Computed values

Crystal, Space group, Case, Theory, Remark, Result
chalcopyrite CdSiAs2, I-42d, at 600 K, r²SCAN, -, lattice thermal conductivity (a) 3.5 W/(m K); lattice thermal conductivity (b) 3.5 W/(m K); lattice thermal conductivity (c) 3.1 W/(m K)
C14H28CoNa2O20, "P-1, #2", -, r²SCAN+U+rVV10, -, other spins edge below the valence band top 0.04 eV; other spins edge above the conduction band bottom 0.02 eV
La3In2, Immm, -, HSE06, -, lowest optical phonon at the zone centre (negative if imaginary) 10.20 cm⁻¹
TiBa2S4, "Pnma, #62", holes, r²SCAN + spin-orbit coupling, -, Seebeck coefficient at 300 K (doping 1e+18 per cm³) 556 μV/K; Seebeck coefficient at 300 K (doping 1e+19 per cm³) 361 μV/K; Seebeck coefficient at 300 K (doping 1e+20 per cm³) 195 μV/K; Seebeck coefficient at 300 K (doping 1e+21 per cm³) 95 μV/K
3R-molybdenum disulfide, -, temperature: 300 K, r²SCAN+rVV10, -, median free path (heat carriers) 150 nm; median speed (heat carriers) 3.8 km/s; median lifetime (heat carriers) 29 ps
Sr0.5Pb0.5Hf0.5Sn0.5O3/LaAl0.25Lu0.75O3 on Sr0.5Pb0.5Hf0.5Sn0.5O3(001), -, -, a dielectric-dependent hybrid + spin-orbit coupling, -, computed first layer's gap 4.53 eV; computed second layer's gap 6.37 eV
Bi2CaSr, "P4/mmm, #123", -, r²SCAN+rVV10, -, permittivity at 633 nm (ε1) -0.71; permittivity at 633 nm (ε2) 4.5
Ti3Bi, Pm-3n, -, PBEsol+DMFT, -, largest lasting moment of a d shell in the paramagnet 0.381 μB; largest instantaneous moment of a d shell 1.719 μB
Fe2CoSnN, P4/mmm, "neutral Co-on-Sn antisite, 30-atom cell", r²SCAN, -, density of states within about 0.4 eV of the Fermi level 0.612 states/eV per atom; spin polarisation near the Fermi level -42.65 %; net spin moment of the cell 32.03 μB; largest spin moment on one atom 2.438 μB
Co3MgBiO8, "R-3m, #166", -, r²SCAN+U shifted to the HSE06 gap, -, refractive index at 589 nm (across c) 3.00; refractive index at 589 nm (along c) 3.21
MnBa2O4, "I4/mmm, #139", temperature: 300 K, r²SCAN+U, -, cubic forces at classical thermal displacements percent of harmonic 15; four phonon percent of heat carrying phonons scattering 6; tunnelling percent of conductivity 6
InRb2CsCl6, "R3, #146", -, GGA-PBEsol, -, static dielectric constant 6
CoGeS, "P21/c, #14", mobile electrons, HSE06 + spin-orbit coupling, -, highest power factor over relaxation time (300 K) 23 ×10¹⁰ W/(m K² s); highest power factor over relaxation time (600 K) 50 ×10¹⁰ W/(m K² s); highest power factor over relaxation time (900 K) 72 ×10¹⁰ W/(m K² s)
Mo3WN6, "R3, #146", -, r²SCAN, the magnetic order is undecided, magnetic moment 0.0 μB/atom
Hf7CaO15, "P1, #1", -, HSE06, -, computed least direct gap 5.86 eV
Pca21 ZrO2(100) on R-3m Sb2Te3(0001), -, -, r²SCAN+rVV10, -, work of separation 0.35 J/m²; shortest distance across 3.08 Å; interface dipole 0.58 eV